{"compound": "orthorhombic Zr2CuN", "space_group": "Cmcm", "method": "DFT (r2SCAN)", "interband ε2 (0.5 eV)": 38, "interband ε2 (0.75 eV)": 35, "interband ε2 (1 eV)": 33, "interband ε2 (1.25 eV)": 31, "interband ε2 (1.5 eV)": 28, "interband ε2 (2 eV)": 17}
{"compound": "rhombohedral LaY3Al8", "space_group": "R3m", "method": "DFT (r2SCAN)", "interband ε2 (3 eV)": 16, "interband ε2 (5 eV)": 6.9}
{"compound": "La2CuCdAs2O2", "space_group": "P-4m2", "method": "DFT (r2SCAN)", "interband ε2 (0.5 eV)": 14, "interband ε2 (0.75 eV)": 9.5, "interband ε2 (1 eV)": 4.4, "interband ε2 (1.25 eV)": 1.3, "interband ε2 (1.5 eV)": 1.1, "interband ε2 (2 eV)": 1.1}
{"compound": "tetragonal MnFe2CuN", "space_group": "P4/mmm", "method": "DFT (r2SCAN)", "interband ε2 (0.5 eV)": 40, "interband ε2 (0.75 eV)": 23, "interband ε2 (1 eV)": 22, "interband ε2 (1.25 eV)": 20, "interband ε2 (1.5 eV)": 17, "interband ε2 (2 eV)": 18}
{"compound": "monoclinic La2Ni2Ge2C", "space_group": "C2/m", "method": "DFT (r2SCAN)", "interband ε2 (0.5 eV)": 48, "interband ε2 (0.75 eV)": 36, "interband ε2 (1 eV)": 29, "interband ε2 (1.25 eV)": 20, "interband ε2 (1.5 eV)": 18, "interband ε2 (2 eV)": 16}
{"compound": "tetragonal Ba2In2Sn5", "space_group": "P4/mmm", "method": "DFT (r2SCAN)", "interband ε2 (0.5 eV)": 62, "interband ε2 (0.75 eV)": 66, "interband ε2 (1 eV)": 48, "interband ε2 (1.25 eV)": 40, "interband ε2 (1.5 eV)": 31, "interband ε2 (2 eV)": 17}
{"compound": "cubic TiCo4Rh", "space_group": "F-43m", "method": "DFT (r2SCAN)", "interband ε2 (3 eV)": 23, "interband ε2 (5 eV)": 7.8}
{"compound": "tetragonal Ir2PdZn9", "space_group": "P4/mmm", "method": "DFT (r2SCAN)", "interband ε2 (3 eV)": 8.7, "interband ε2 (5 eV)": 8.5}
{"compound": "monoclinic Y6CP2Te3", "space_group": "C2/m", "method": "DFT (r2SCAN)", "interband ε2 (3 eV)": 7.7, "interband ε2 (5 eV)": 9.7}
{"compound": "TaVC2", "space_group": "R-3m", "method": "DFT (r2SCAN)", "interband ε2 (0.5 eV)": 61, "interband ε2 (0.75 eV)": 71, "interband ε2 (1 eV)": 47, "interband ε2 (1.25 eV)": 32, "interband ε2 (1.5 eV)": 20, "interband ε2 (2 eV)": 14}
{"compound": "MgFeRhPd", "space_group": "F-43m", "method": "DFT (r2SCAN)", "interband ε2 (3 eV)": 17, "interband ε2 (5 eV)": 5.8}
{"compound": "Nb3Ru2Au", "space_group": "P4/mmm", "method": "DFT (r2SCAN)", "interband ε2 (0.5 eV)": 46, "interband ε2 (0.75 eV)": 48, "interband ε2 (1 eV)": 52, "interband ε2 (1.25 eV)": 55, "interband ε2 (1.5 eV)": 35, "interband ε2 (2 eV)": 30}